Simulation summary

| compound | space group | system | theory | remark | result |
|---|---|---|---|---|---|
| stannite copper magnesium tin selenide | - | - | r2SCAN meta-GGA | - | rms displacement along one axis at 0 K (Cu) 0.055 Å; rms displacement along one axis at 0 K (Mg) 0.061 Å; rms displacement along one axis at 0 K (Sn) 0.039 Å; rms displacement along one axis at 0 K (Se) 0.044 Å |
| YBi(BO3)2 | R-3 | - | r2SCAN meta-GGA | - | electron density of states mass 2.3 m_e; effective density of conduction states at 300 K 8.8e+19 per cm³; distance to the next conduction band 0.67 eV; hole mass 2.3 m_e; hole density of states mass 7.5 m_e; effective density of valence states at 300 K 5.1e+20 per cm³ |
| cubic HfPdSn(100) grown on cubic MgSe(100) | - | - | r²SCAN+rVV10 with HSE06 band edges | - | valence offset (film less substrate) 1.62 eV; conduction offset (film less substrate) -0.33 eV |
| C$_{3}$Hf$_{2}$Mo$_{2}$ | C2/m, monoclinic | (001) face, 15.6 Å thick film | HSE12s | - | density of states within about 0.2 eV of the Fermi level 0.351 states/eV per atom |
| AlPtTi | P-62m, hexagonal | - | r2SCAN meta-GGA | - | states at the Fermi level 0.36 per eV per atom |
| NbPd | P4/mmm, tetragonal | - | r2SCAN meta-GGA | - | nearest neighbours (Nb–Nb) 2.80 Å; nearest neighbours (Pd–Pd) 2.80 Å |
| Ti4Si3GeSe4 | I-42m | - | DFT (PBEsol) | - | shear modulus (Hill average) 87.59 GPa; Young's modulus (Hill average) 212.0 GPa; elastic constant C11 285.4 GPa; elastic constant C12 37.99 GPa; elastic constant C13 74.02 GPa; elastic constant C33 170.3 GPa |
| NiSe$_{2}$TeY$_{4}$ | P2/m, monoclinic | - | r²SCAN+rVV10 | - | electrons per atom (filled shells, Y 4d) 2.1; band centre from the Fermi level (filled shells, Y 4d) -2.72 eV; electrons per atom (filled shells, Ni 3d) 8.9; band centre from the Fermi level (filled shells, Ni 3d) -1.81 eV; electrons per atom (filled shells, Te 5s) 1.6; band centre from the Fermi level (filled shells, Te 5s) -12.62 eV |
| CuInW2O8 | C2/c | at 300 K | r2SCAN meta-GGA | - | lattice thermal conductivity (a) 2.7 W/(m K); lattice thermal conductivity (b) 2.3 W/(m K); lattice thermal conductivity (c) 4.9 W/(m K) |
| NH4CsBr2 | I41/amd | - | r²SCAN shifted to the HSE06 gap | - | refractive index at 589 nm (across c) 1.63; refractive index at 589 nm (along c) 1.62 |
| tetragonal potassium azide | I4/mcm, tetragonal | CB electrons | HSE06+SOC | - | highest power factor over relaxation time (with a coefficient of at least 100 microvolt per K, 300 K) 4.7 ×10¹⁰ W/(m K² s) |
| Sb4Te3 | R-3m | dilute Sn solute | r²SCAN+rVV10 | it replaces Sb; with a chemical potential of 0.0 eV for the replaced atom | heat of solution from its element -0.52 eV |
| L12 Rh$_{3}$Ta | Pm-3m, cubic | - | optB88-vdW | - | density of states within about 0.4 eV of the Fermi level 0.612 states/eV per atom |
| F$_{5}$MnZn | C2/c, monoclinic | - | r²SCAN+U | - | electron mass (along [101]) 1.9 m_e; electron mass (along b) 2.0 m_e; electron mass (at 7° from [10−1]) 25 m_e |
| LaSF | P4/nmm | neutral S vacancy, S-rich | r2SCAN meta-GGA | - | unrelaxed formation energy 4.63 eV |
| Tl2SrTa2O7 | C2/m | - | r²SCAN+rVV10 | - | distance to the next valence band 0.14 eV |
| Al$_{3}$AsN$_{2}$ | P6$_{3}$mc, hexagonal | neutral interstitial H atom, supercell size: 48 atoms | HSE06 hybrid DFT | - | density of states within about 0.4 eV of the Fermi level 0.055 states/eV per atom |
| Al$_{4}$CoIrRh | Amm2, orthorhombic | -2% equibiaxial strain in (001) | DFT-LDA | - | density of states within about 0.2 eV of the Fermi level 0.395 states/eV per atom |
| As3TeSe2 | P-3m1 | - | r²SCAN+rVV10 | - | bulk modulus 41 GPa |
| TaRhCoHg | I-4m2 | - | RPA@r²SCAN | - | formation energy -0.09 eV/atom |
| Br$_{2}$TeTl$_{4}$ | I-42d, tetragonal | - | r²SCAN+rVV10 shifted to the HSE06 gap | - | refractive index at long wavelengths 2.87; electronic permittivity 8.26; refractive index at 589 nm 3.40; birefringence at long wavelengths 0.110; birefringence at 589 nm 0.092; onset of direct absorption at 1 per μm 1.82 eV |
| Sc4MgIr3 | R-3m | - | r2SCAN meta-GGA | - | reflectance (450 nm) 35 %; reflectance (550 nm) 52 %; reflectance (633 nm) 61 %; reflectance (650 nm) 62 % |
| AlRuY | Pbcm, orthorhombic | - | r2SCAN meta-GGA | - | reflectance (450 nm) 56 %; reflectance (550 nm) 54 %; reflectance (633 nm) 54 %; reflectance (650 nm) 55 % |
| CrMg$_{30}$O$_{32}$Zn | P4/mmm, tetragonal | - | r²SCAN+U | - | shear modulus 122 GPa; Young's modulus 295 GPa; Poisson ratio 0.21; density 3.77 g/cm³; hydrostatic bulk modulus 167 GPa; universal anisotropy index 0.33 |
| Al$_{2}$GaN$_{3}$ | Cc, monoclinic | Mg-on-Ga substitution | r²SCAN with HSE06 band edges | further charges may be stable | transition level above valence band (0/-1) 0.99 eV; transition level below conduction band (0/-1) 3.58 eV |
| SrAuGe2 | Cmcm | - | PET-MAD-S 1.6 (machine-learned potential) | - | volume 22.9 Å³/atom |
| CrMn$_{2}$Rh$_{12}$W | I4/mmm, tetragonal | - | PET-OMat-S (machine-learned potential) | - | volume 13.9 Å³/atom |
| AlCoPdSc | F-43m, cubic | - | r2SCAN meta-GGA | - | unscreened plasma energy of free electrons 4.08 eV; lowest plasmon 15.01 eV; plasmonic quality −ε1/ε2 at 633 nm 0.04; sunlight absorbed by an opaque piece 45 %; daylight through a 10 nm film 29 %; mean interband ε2 from 800 to 2500 nm 27 |
| Cu2HgSiSe4 | Pmn21 | - | r2SCAN meta-GGA | - | field gradient Vzz (Cu) 1.14 ×10²¹ V/m²; field gradient's asymmetry (Cu) 0.77; quadrupole coupling size (Cu) 6.04 MHz; highest NQR line (Cu) 3.31 MHz; field gradient Vzz (Si) 0.22 ×10²¹ V/m² |
| Ir$_{2}$MgRh | Imm2, orthorhombic | - | r2SCAN meta-GGA | - | states at the Fermi level per eV per atom of its element (Rh 4d) 0.47; states at the Fermi level per eV per atom of its element (Ir 5d) 0.59 |
| AlGa$_{2}$N$_{3}$Zr$_{6}$ | C2/m, monoclinic | - | TM | - | volume 16.0 Å³/atom |
| RbVO2(SeO4)·3H2O | P21 | - | r2SCAN meta-GGA | - | elastic constant (C46) -0.8 GPa |